formula  space group  system  theory  remark  result
Ag2PO4  Fddd  -  r²SCAN  -  field gradient Vzz (Ag) -2.94 ×10²¹ V/m²; field gradient's asymmetry (Ag) 0.69; field gradient Vzz (P) 0.31 ×10²¹ V/m²; field gradient's asymmetry (P) 0.02; field gradient Vzz (O) -7.63 ×10²¹ V/m²; field gradient's asymmetry (O) 0.91
LiSnP  P6_3mc, #186  -  PBEsol  -  density of states within about 0.2 eV of the Fermi level 0.302 states/eV per atom; elastic constant C11 78.85 GPa; elastic constant C12 83.42 GPa; elastic constant C13 3.32 GPa; elastic constant C33 70.06 GPa; elastic constant C44 9.40 GPa
Ta3Al2C  P4132  -  r²SCAN  -  resistivity at 300 K of a square wire 8 nm wide in r2SCAN 119.8 μΩ cm
Sc4Ge3  I-43d, #220  -  r²SCAN  -  density 4.69 g/cm³; energy above competing phases -3 meV/atom; cohesive energy 4.89 eV/atom; states at Fermi level 0.11 per eV per atom
BaFeTe3  P21/c  -  r²SCAN  -  largest atomic moment 3.18 μB; magnetisation 0.00 T; lead of parallel spins over the best other order -85 meV per magnetic atom
La6NiGe2  P-62m, #189  -  r²SCAN  -  reflectance (450 nm) 55 %; reflectance (550 nm) 53 %; reflectance (633 nm) 55 %; reflectance (650 nm) 55 %
In2WO4  Fd-3m  -  r²SCAN  -  bulk modulus 47 GPa
ZrTiN2  R-3m, #166  -  isotropic Eliashberg theory in r2SCAN  -  superconducting temperature by isotropic Eliashberg theory 13.0 K
foordite tin niobate  -  -2.4% uniaxial strain along [100]  LDA  -  calculated smallest direct gap 1.793 eV
Ir5In2B4  Cm, #8  -  r²SCAN  -  absorption of a small sphere in water (400 to 700 nm) 10 μm²/μm³; absorption of a small sphere in water (700 to 1350 nm) 4.5 μm²/μm³
BeCdGe2P4  I-4, #82  -  PET-OMAD-S (machine-learned potential)  -  lowest optical phonon at the zone centre (negative if imaginary) 88.53 cm⁻¹; mean lattice thermal conductivity at 300 K 17.61 W/(m K); lattice thermal conductivity across the c axis at 300 K 18.69 W/(m K); lattice thermal conductivity along the c axis at 300 K 15.46 W/(m K); mean lattice thermal conductivity at 300 K with a single isotope of each element 18.97 W/(m K)
Ag4Au5  I4/mmm  -  r²SCAN  metallic, and in good metals electrons carry most of the heat  bulk over shear modulus 5.13; longitudinal sound speed 3.31 km/s; transverse sound speed 1.30 km/s; mean sound speed 1.47 km/s; Debye temperature 170 K; minimum lattice thermal conductivity 0.49 W/(m K)
CaB4S7  Pmn2_1, #31  Be substitutional on B, site 4b at 0.25 0.17 0.39  r2SCAN with HSE06 band edges  further charges may be stable  zero phonon line (electron capture at charge 0) 3.14 eV; relaxation energy (electron capture at charge 0) 0.58 eV; mean phonon energy (electron capture at charge 0) 46 meV; lower bound on the Huang Rhys factor (electron capture at charge 0) 12.6; classical barrier to nonradiative capture (electron capture at charge 0) 2.80 eV; emission peak if radiative (electron capture at charge 0) 2.56 eV
Y2CTe  R-3m, #166  -  r²SCAN  -  resistivity times mean free path along worst axis 157 ×10⁻¹⁶ Ω m²
Ge11As9  Pnnm  -  r²SCAN  -  formation energy -0.03 eV per atom
LaYMo2O8  I-4m2  -  MACE-MPA-0 (machine-learned potential)  -  volume 15.9 Å³ per atom